Simulation summary

* Ag<sub>3</sub>LaP<sub>2</sub>S<sub>8</sub> (C2/c): r2SCAN mean Bader charge (Ag) 0.47 e, mean Bader charge (La) 1.95 e, mean Bader charge (P) 1.54 e, mean Bader charge (S) -0.81 e
* Cu2InN (R-3m): HSE06 density of states within about 0.2 eV of the Fermi level 0.328 states/eV per atom, mean Fermi velocity 7.878 10⁵ m/s
* P4<sub>1</sub>2<sub>1</sub>2 SiO<sub>2</sub> (001) covered by Fm-3m LiCl (100): r2SCAN+rVV10 work of separation 1.09 J/m², shortest distance across 1.84 Å, interface dipole -2.19 eV
* alpha-germanium selenide (Pnma): LDA static dielectric constant 37.8